Within r2SCAN meta-GGA, YMg₉Pd₂ (I4₁/amd, no. 141) is found to have an interband ε2 (0.5 eV) of 107, an interband ε2 (0.75 eV) of 49, an interband ε2 (1 eV) of 35, an interband ε2 (1.25 eV) of 31, an interband ε2 (1.5 eV) of 25 and an interband ε2 (2 eV) of 12.

Within r2SCAN meta-GGA, Ti₃Pt₃Al₂ (P6₃/mcm, no. 193) is found to have an interband ε2 (3 eV) of 14 and an interband ε2 (5 eV) of 12.

Within r2SCAN meta-GGA, Au₅In₂ (C2/m, no. 12) is found to have an interband ε2 (0.5 eV) of 88, an interband ε2 (0.75 eV) of 54, an interband ε2 (1 eV) of 45, an interband ε2 (1.25 eV) of 48, an interband ε2 (1.5 eV) of 34 and an interband ε2 (2 eV) of 17.

Within r2SCAN meta-GGA, LiHfSnS₄ (Imma, no. 74) is found to have an interband ε2 (3 eV) of 3.4 and an interband ε2 (5 eV) of 4.9.

Within r2SCAN meta-GGA, Ru2CuAl3 (Cmmm) is found to have an interband ε2 (0.5 eV) of 22, an interband ε2 (0.75 eV) of 22, an interband ε2 (1 eV) of 24, an interband ε2 (1.25 eV) of 25, an interband ε2 (1.5 eV) of 19 and an interband ε2 (2 eV) of 17.

Y₂ZnGa₃ (Imm2, no. 44) was studied in r2SCAN meta-GGA, where its interband ε2 (0.5 eV) equals 43, its interband ε2 (0.75 eV) equals 19, its interband ε2 (1 eV) equals 16, its interband ε2 (1.25 eV) equals 15, its interband ε2 (1.5 eV) equals 20 and its interband ε2 (2 eV) equals 14.

Within r2SCAN meta-GGA, V₂FeRu₃ (P4/mmm, no. 123) is found to have an interband ε2 (3 eV) of 36 and an interband ε2 (5 eV) of 11.

Within r2SCAN meta-GGA, Sc₃RuAu₂ (P4/mmm, no. 123) is found to have an interband ε2 (0.5 eV) of 38, an interband ε2 (0.75 eV) of 24, an interband ε2 (1 eV) of 17, an interband ε2 (1.25 eV) of 19, an interband ε2 (1.5 eV) of 15 and an interband ε2 (2 eV) of 12.